Q: What does r2SCAN+rVV10 give for K2HfS3 (Cmcm)?
A: The calculated energy band gap is 2.11 eV.

Task: estimate the r²SCAN result for SrY2O4 (Pnma).
Answer: pressure coefficient dω/dp of the highest optical phonon 4.7 cm-1/GPa, −d ln ω_max/d ln V 0.90, minimum phonon Gruneisen parameter with a low-frequency cutoff of 50 cm-1 -0.6 and B 118 GPa